First-principles data

Compound  Space group  Theory  Result
CuGaGeS$_{4}$  I-4, #82  DFT (r2SCAN)  electron mass (in the ab plane) 0.39 m_e; electron mass (along c) 0.48 m_e
Rb$_{3}$LiCd$_{2}$H$_{8}$  P-3m1, #164  DFT (r2SCAN)  electron mass (in the ab plane) 0.59 m_e; electron mass (along c) 0.48 m_e
Cu$_{3}$CdCl$_{8}$  C2/m, #12  r2SCAN+rVV10  electron mass (along b) 1.1 m_e
CsKSiSe$_{3}$  C2/m, #12  r2SCAN+rVV10  electron mass (at 19° from [101]) 0.64 m_e; electron mass (along b) 0.76 m_e; electron mass (at 3° from [10−1]) 3.2 m_e